Simulation summary

| crystal | symmetry | case | functional | remark | result |
|---|---|---|---|---|---|
| Sb3Si deposited on a-ZrO2 | - | - | DFT (r2SCAN) | a learned potential made the glass | work function of the parted electrode 4.45 eV; unrelaxed work of separation 0.441 J/m² |
| S1 Sc2 Se2 | C2/m, #12 | F atom occupying a S lattice site, optimal growth conditions for forming the defect | r2SCAN with HSE06 band edges | - | formation energy with Fermi level in mid gap 0.34 eV |
| Pd3 S1 Se1 Te4 | Cm, #8 | Sb atom occupying a Te lattice site (site 1 of 4), 1 of 12 replaced | DFT (r2SCAN) | - | density of states within about 0.4 eV of the Fermi level 0.427 states/eV per atom |
| As1 Ba4 O1 P1 | Cmcm, #63 | - | r2SCAN+rVV10 | has imaginary modes; without LO-TO splitting | highest zone-center phonon frequency 411 cm-1 |
| Ge2 Lu2 O7 | C2/m, #12 | CB electrons | r2SCAN+SOC | - | Seebeck coefficient at 900 K (doping 1e+18 per cm³) -524 μV/K; Seebeck coefficient at 900 K (doping 1e+19 per cm³) -328 μV/K; Seebeck coefficient at 900 K (doping 1e+20 per cm³) -148 μV/K |
| CaPdP2O7 | Imma | Pd on Ca's site | r2SCAN with HSE06 band edges | further charges may be stable | emission width at 300 K (hole capture at charge -1) 0.39 eV |
| rubidium cobalt selenide RbCoSe2 | C2/c, #15 | - | r2SCAN+rVV10 | - | volume 28.1 Å³/atom |
| RbLiRuCl6 | P312 | - | r2SCAN+rVV10 | - | magnetisation 0.094 T |
| Sr3RuC4 | C2/m | - | DFT (r2SCAN) | - | colour CIELAB (L*) 69; colour CIELAB (a*) -4; colour CIELAB (b*) 8; colour CIELAB (C*) 9 |
| scandium iron carbide Sc3FeC4 | Immm, #71 | - | DFT (r2SCAN) | - | largest atomic moment 2.26 μB; magnetisation 0.06 T; size of the spin polarisation at Fermi level 4 %; lead of parallel spins over the best other order -42 meV per magnetic atom |
| Ni-Pt compound NiPt3 | P4/mmm, #123 | (102) surface, terminated by Pt over NiPt | DFT (r2SCAN) | - | tensile surface stress averaged over directions 3.9 N/m |
| Tb2OSeF2 | P63/m | - | DFT (r2SCAN) | - | nearest neighbours (Tb–O) 2.26 Å; nearest neighbours (Tb–F) 2.35 Å; nearest neighbours (Tb–Se) 3.03 Å |
| AlAsSe3 | C2/m | - | hybrid DFT (HSE06) | - | theoretical band gap 1.51 eV |
| rubidium neptunium oxide Rb6NpO6 | R-3, #148 | - | DFT (r2SCAN) | - | energy above hull 0.0 meV/atom; cohesive energy 4.05 eV/atom; density 5.01 g/cm³; formation energy with spin-orbit coupling -2.078 eV/atom |
| strontium ruthenium niobium oxide Sr2RuNbO6 | I4/m, #87 | - | DFT (r2SCAN) | - | width of hyperbolic range 0.09 eV; mean interband ε2 from 800 to 2500 nm 0.10 |
| strontium rhodium boride SrRh2B2 | Fddd, #70 | - | DFT (r2SCAN) | - | unscreened plasma energy of free electrons 2.37 eV; least unscreened plasma energy over polarisations 1.78 eV; lowest plasmon 12.89 eV; sunlight absorbed by an opaque piece 51 %; daylight through a 10 nm film 24 %; width of hyperbolic range 0.01 eV |
| mercury beryllium telluride HgBeTe2 | I-42d, #122 | - | r2SCAN+SOC | - | undoped conductivity over relaxation time (a, 600 K) 7.1e-05 ×10¹⁸ per Ω m s; undoped conductivity over relaxation time (a, 900 K) 0.0070 ×10¹⁸ per Ω m s; undoped conductivity over relaxation time (c, 600 K) 3.2e-05 ×10¹⁸ per Ω m s; undoped conductivity over relaxation time (c, 900 K) 0.0032 ×10¹⁸ per Ω m s |
| Zr-Ag-Au compound Zr2AgAu2 | P4/mbm, #127 | - | DFT (r2SCAN) | - | formation energy -0.41 eV/atom |
| Mn-Fe-Co-Ni compound MnFe2Co8Ni | Cmm2, #35 | (010) surface, 5.2 Å thick film | DFT-PBEsol | - | net magnetic moment 1.97 μB/atom |
| magnesium platinum boride MgPt3B | R-3m, #166 | - | DFT (r2SCAN) | - | bulk modulus 166 GPa |
| Al1 As1 Ga4 P4 | I-4m2, #119 | - | DFT-PBEsol | - | lowest optical phonon at the zone centre (negative if imaginary) 69.17 cm⁻¹ |
| Cr-Ni-Ga compound CrNi2Ga | P4/mmm, #123 | - | DFT (LDA) | - | bulk modulus 201 GPa |
| Ca3PdSi3 | C2/m | spin-orbit: if heavy | DFT (r2SCAN) | - | logarithmic mean energy of the phonons that couple 16.5 meV; product of λ and the phonons' mean square energy in r2SCAN, with any correction for spin-orbit coupling 174 meV² |
| amorphous Si45H40N15 at 2.065 g/cm³ | - | - | r2SCAN+rVV10 | a learned potential made the glass | harmonic heat capacity (500 K) 1.17 J/(g K); harmonic heat capacity (600 K) 1.26 J/(g K) |